Q: What does r2SCAN meta-GGA give for tetragonal Hf2NbIn [P4/mmm, No. 123]?
A: The modulus of rigidity is 49 GPa and the Young's modulus is 129 GPa.

Q: What does r2SCAN+rVV10 give for a film of cubic NdCd(110) on monoclinic Al2O3(100)?
A: The minimum interfacial distance is 2.69 Å and the interfacial dipole energy is 0.622 eV.

Task: estimate the r2SCAN meta-GGA result for orthorhombic TiNb2Sb [Ama2, No. 40].
Answer: N(EF) with SOC 1.17 per eV per atom

Task: estimate the rev-vdW-DF2 result for cubic BiRuO3 [Pm-3m, No. 221].
Answer: density of states within about 0.2 eV of the Fermi energy 0.761 states/eV per atom, spin polarization near EF -40.52 % and largest single-site spin moment (m_max) 0.679 Bohr magnetons

Q: What does r2SCAN meta-GGA give for monoclinic Sr2Np2O7 [P21/m, No. 11]?
A: The heat of formation is -3.41 eV/atom.

Task: estimate the PET-OMAD-S+D3(BJ) (machine-learned potential) result for ScGaAl2N4 [R3m] (+2.25% biaxial strain in the (0001) plane).
Answer: volume 11.8 A^3/atom

Q: What does r2SCAN meta-GGA give for monoclinic Sc3Sb2O2 [C2/m, No. 12]?
A: The Vzz(Sb) is 27.3 ×10²¹ V/m², the electric field gradient asymmetry η at the antimony nucleus is 0.48, the absolute value of eQV_zz/h at the antimony nucleus is 358 MHz, the Sb NQR frequency ν_NQR (highest line) is 103 MHz, the Vzz(O) is -1.01 ×10²¹ V/m² and the electric field gradient asymmetry η at the oxygen nucleus is 0.67.

Q: What does r2SCAN meta-GGA give for CoPt3 [Imm2]?
A: The ħω_p is 5.71 eV, the rms Fermi velocity ⟨v_F²⟩^(1/2) is 4.31 ×10⁵ m/s, the product of resistivity and mean free path is 7.96 ×10⁻¹⁶ Ω m², the smallest principal plasma frequency is 5.14 eV, the maximum Drude plasma frequency is 6.71 eV and the resistivity–mean free path product along the best axis is 5.66 ×10⁻¹⁶ Ω m².